G0W0+BSE predicts that cobalt trichloride in P-31m, #162 has a reflectance at 589 nm of 14.10 % and a refractive index at 589 nm of 2.202.